At the harmonic phonons (r2SCAN+U+rVV10, with PBEsol+U's Born charges) level, KCoO₂ (potassium cobalt oxide) (I4̄2d) shows a first phononic bandgap edge ratio f_upper/f_lower from r2SCAN+U (1 when there is no gap) of 1.34, an E_ZPE (r²SCAN+U) of 52.4 meV atom⁻¹, a S_vib (298 K, r2SCAN+U) of 103.2 J/(mol K) and a harmonic lattice specific heat at T = 298 K at the r²SCAN+U level of 82.8 J/(mol K). According to a learned potential, harmonic, on a structure that the potential relaxed and DFT didn't, Sc₄GaS₃ (scandium gallium sulfide) (P6₃/mmc) (element: Ga, at: M) has a MLIP ratio of the top to the bottom of the first phonon gap (1 if gapless) of 1.19, a zero-point energy from a machine-learned potential of 41.8 meV atom⁻¹, a vibrational contribution to the entropy at T = 298 K (ML potential) of 216.0 J/(mol K), a lowest phonon frequency at the M point from a machine-learning potential (negative if imaginary) of 72 cm-1, a MLIP-predicted mean gallium phonon frequency of 124 cm-1 and an rms displacement of Ga along one axis at 298 K from a machine-learned potential of 0.111 Å. At the PBEsol+DMFT level, ordered Ti₀.₅Hf₀.₅B (Amm2) shows an electronic specific-heat coefficient γ of 2.720 mJ/(mol K²). At the PBEsol+DMFT level, the Rh-Pt-Ag-Al compound RhPtAgAl (F4̄3m) (15 GPa) shows an electronic specific-heat coefficient γ of 4.904 mJ/(mol K²).